DFT results

TaTiAl6 (Cmmm); LDA; v_t (polycrystal): 4.475 km s⁻¹; Debye temperature from elastic constants: 592.4 K
ordered Na0.25Li0.75H (Pm-3m); PBE; v_t (polycrystal): 5.608 km s⁻¹; Debye temperature from elastic constants: 854.2 K
ordered CdTe0.5S0.5 (P-4m2); PET-OMAD-S (machine-learned potential); v_t (polycrystal): 1.627 km s⁻¹; Debye temperature from elastic constants: 177.2 K
La2MgZn (P4/mmm); PBE; v_t (polycrystal): 2.048 km s⁻¹; Debye temperature from elastic constants: 221.2 K
ordered ZnS0.5Se0.5 (P3m1), (0001) plane strained biaxially by +1.6%; PBEsol; v_t (polycrystal): 2.525 km s⁻¹; Debye temperature from elastic constants: 303.4 K
Cd2SeS (P-4m2); PBEsol; v_t (polycrystal): 1.761 km s⁻¹; Debye temperature from elastic constants: 198.3 K
ordered LiI0.25Br0.75 (Pm-3m); PET-OMAD-S (machine-learned potential); v_t (polycrystal): 2.131 km s⁻¹; Debye temperature from elastic constants: 253.3 K
ordered HgTe0.5S0.5 (P-4m2); PBEsol; v_t (polycrystal): 1.227 km s⁻¹; Debye temperature from elastic constants: 133.1 K
B1 cadmium telluride; PBEsol; v_t (polycrystal): 1.743 km s⁻¹; Debye temperature from elastic constants: 193.6 K [experiment: CdTe (sphalerite, F-43m): Debye temperature = 158 K (best fit to thermal property data); CdTe (zincblende, F-43m): transverse speed of sound = 1.7 km/s (300 K)]
anatase (titanium dioxide); GFN1-xTB (tight binding); v_t (polycrystal): 3.091 km s⁻¹; Debye temperature from elastic constants: 477.6 K [experiment: TiO2 (rutile, P42/mnm): transverse speed of sound = 5.137 km/s (single crystal, 298 K, Hill average from single-crystal constants, ultrasonic pulse), Debye temperature = 781 K (from elastic constants, averaged acoustic velocities)]
ordered Hf0.25Zr0.75C (Pm-3m); PET-OMAD-S (machine-learned potential); v_t (polycrystal): 4.169 km s⁻¹; Debye temperature from elastic constants: 591.3 K
SrPd (Cmcm); PBEsol; v_t (polycrystal): 1.835 km s⁻¹; Debye temperature from elastic constants: 205.3 K
Zr3ScN4 (Pm-3m); PBEsol; v_t (polycrystal): 4.993 km s⁻¹; Debye temperature from elastic constants: 726.9 K
ordered Zr0.75Ti0.25C (Pm-3m); PET-OMAD-S (machine-learned potential); v_t (polycrystal): 4.786 km s⁻¹; Debye temperature from elastic constants: 687.4 K
ordered Sn0.5Si0.5C (P-4m2); PET-OMAD-S (machine-learned potential); v_t (polycrystal): 4.257 km s⁻¹; Debye temperature from elastic constants: 600.5 K
ordered CaTe0.5Se0.5 (P4/mmm); PBEsol; v_t (polycrystal): 2.639 km s⁻¹; Debye temperature from elastic constants: 285.6 K
BGaAl2N4 (I-4); PBEsol; v_t (polycrystal): 5.853 km s⁻¹; Debye temperature from elastic constants: 916.5 K
ordered Ga0.5Al0.5P (P-4m2); PBEsol; v_t (polycrystal): 3.889 km s⁻¹; Debye temperature from elastic constants: 472.2 K
ZrInN2 (P4/mmm); PET-OMAD-S (machine-learned potential); v_t (polycrystal): 3.404 km s⁻¹; Debye temperature from elastic constants: 488.7 K
wurtzite beryllium oxide (P6_3mc), (0001) plane strained biaxially by -1%; PBEsol; v_t (polycrystal): 7.165 km s⁻¹; Debye temperature from elastic constants: 1248 K [experiment: unstrained BeO (P63mc): transverse speed of sound = 7059 m/s, or 7.059 km/s (ceramic, 99.5% pure, density 2.86 g/cm3, goniometric acoustic velocity), Debye temperature = 1173 K]
B2AsSb (P-4m2), (001) plane strained biaxially by +3.6%; PBEsol; v_t (polycrystal): 4.123 km s⁻¹; Debye temperature from elastic constants: 529.4 K
Mg8SnSi3 (Pm-3m); PBEsol; v_t (polycrystal): 3.959 km s⁻¹; Debye temperature from elastic constants: 463.7 K
SnW3O8 (Immm); PBEsol; v_t (polycrystal): 3.085 km s⁻¹; Debye temperature from elastic constants: 455.7 K
Ca4SO3 (Pm-3m); PBE; v_t (polycrystal): 4.479 km s⁻¹; Debye temperature from elastic constants: 575.6 K
ordered Na0.5Li0.5NO3 (R-3); PBEsol; v_t (polycrystal): 2.894 km s⁻¹; Debye temperature from elastic constants: 433.6 K
GaBP2 (P-4m2), (001) plane strained biaxially by +3%; PBEsol; v_t (polycrystal): 4.622 km s⁻¹; Debye temperature from elastic constants: 600.8 K
AlBN2 (R3m), +3% biaxial strain in the (0001) plane; PBEsol; v_t (polycrystal): 5.891 km s⁻¹; Debye temperature from elastic constants: 953.6 K
tetragonal platinum(II) sulfide, -2.25% [001] uniaxial strain; PBEsol; v_t (polycrystal): 1.737 km s⁻¹; Debye temperature from elastic constants: 222.5 K
Mg3LuSc2 (P-3m1); PET-OMAD-S (machine-learned potential); v_t (polycrystal): 2.381 km s⁻¹; Debye temperature from elastic constants: 276.6 K
NiCuAl (Imm2); PBEsol; v_t (polycrystal): 2.717 km s⁻¹; Debye temperature from elastic constants: 400.7 K
ordered BaTe0.25S0.75 (Pm-3m); PBEsol; v_t (polycrystal): 2.239 km s⁻¹; Debye temperature from elastic constants: 227.6 K
Be2AlRh3 (P-3m1); PET-OMAD-S (machine-learned potential); v_t (polycrystal): 3.391 km s⁻¹; Debye temperature from elastic constants: 500.1 K